Simulation summary

* Ca6SnBiN2 [Fm-3m]: PBEsol unit cell volume (Z = 4) 906.9 Å³
* PrThRh2 [Amm2]: r2SCAN unit cell volume 184.4 Å³, number of atoms in the cell 8, volume per atom 23.05 Å³
* Nb2Fe [I4/mmm]: LDA unit cell volume (6 atoms) 88.92 Å³
* AgIn3Sb2Te2 [Cm]: r²SCAN+rVV10 unit cell volume (16 atoms) 547.4 Å³
* PuI3 [R-3]: r²SCAN+rVV10 unit cell volume (hexagonal axes, Z = 6) 1067 Å³
* ordered Hf1.5Ti0.5Pt3Ni3 [Fmm2]: MACE-MPA-0 (machine-learned potential) unit cell volume 924.5 Å³, number of atoms in the cell 64
* SrGeV2O8 [C2/m]: HSE06 unit cell volume 335.3 Å³, number of atoms in the cell 24
* Ga2Te5 [C2/m]: HSE06+D3(BJ) unit cell volume (Z = 2) 410.9 Å³
* SrV2F10 [C2]: PBE+U unit cell volume 459.2 Å³, number of atoms in the cell 26
* Cu2As [P4/nmm]: r²SCAN+rVV10 unit cell volume 82.74 Å³, number of atoms in the cell 6, volume per atom 13.79 Å³
* Ti9O2N8 [R-3m]: r2SCAN unit cell volume (hexagonal axes, Z = 3) 564.9 Å³
* Hf2Ni3IrSi4 [P-4m2]: r2SCAN unit cell volume (Z = 1) 137.5 Å³, volume per atom 13.75 Å³
* wurtzite GaN [P63mc]: PET-OMat-S (machine-learned potential) unit cell volume (Z = 2) 47.02 Å³, volume per atom 11.76 Å³
* FeB-type ZrGe: LDA unit cell volume (8 atoms) 143.3 Å³, volume per atom 17.91 Å³
* Ni7Zn2Ga3 [Fmmm]: r2SCAN unit cell volume (Z = 4) 552.0 Å³, volume per atom 11.50 Å³
* MnP-type PtSi: r²SCAN+D4 unit cell volume (8 atoms) 119.5 Å³
* Sr2Au3Ge5 [Ibam]: r2SCAN unit cell volume 864.8 Å³, number of atoms in the cell 40
* α-HfNBr: PET-OMAD-S+D3(BJ) (machine-learned potential) unit cell volume 118.4 Å³, number of formula units Z 2
* Sc4V23NiGe24 [C2]: r2SCAN unit cell volume 1561 Å³, number of formula units Z 2, volume per atom 15.01 Å³
* BiMg9In15Sn7N32 [Cm]: r2SCAN unit cell volume 1885 Å³, number of atoms in the cell 128
* InGaPAs [R3m]: SevenNet-0 (machine-learned potential) unit cell volume (hexagonal axes) 601.1 Å³, number of atoms in the cell 24
* Ca2Cu15Al2 [R-3m]: r2SCAN unit cell volume (hexagonal axes, Z = 3) 790.0 Å³
* WC-type MoN: N12 unit cell volume 19.65 Å³, number of formula units Z 1, volume per atom 9.826 Å³
* HfGeC6 [P63mc]: r2SCAN unit cell volume (16 atoms) 293.8 Å³, volume per atom 18.36 Å³